{"formula": "In2 Rh3 Sb1", "sg": "Cmcm", "xc": "DFT (r2SCAN)", "unscreened Drude plasma energy [eV]": 4.23, "lowest of the three principal unscreened plasma energies [eV]": 2.94, "lowest bulk plasmon energy [eV]": 14.23, "−ε1/ε2 at 633 nm": 0.35, "solar absorptance αs (opaque) [%]": 40, "daylight transmittance of a 10 nm film [%]": 31}
{"formula": "BaAu2P4", "sg": "Fddd", "xc": "PET-MAD-S 1.6 (machine-learned potential)", "wavenumber of the lowest-lying optical phonon at the Brillouin zone centre (negative if imaginary) [1/cm]": 15.68}
{"formula": "Au2 Pd1 Te6", "sg": "P-31m", "xc": "r2SCAN+rVV10", "density [g cm⁻³]": 9.22, "energy relative to the most stable decomposition products [meV/atom]": 7, "E_coh [eV per atom]": 3.17, "N(EF) [per eV per atom]": 0.51}
{"formula": "ordered BaHf0.75Ti0.25O3", "sg": "Amm2", "case": "(100) surface plane, top layer TiO2, then BaO and, on the other side, top layer BaO, then HfO2, BaO, HfO2, BaO and HfO2", "xc": "DFT (r2SCAN)", "mean surface excess energy per unit area [J/m²]": 1.24, "occupied surface-state energy relative to the VBM [eV]": 0.47, "half the trace of the mean surface stress tensor (tensile positive) [N/m]": 1.6}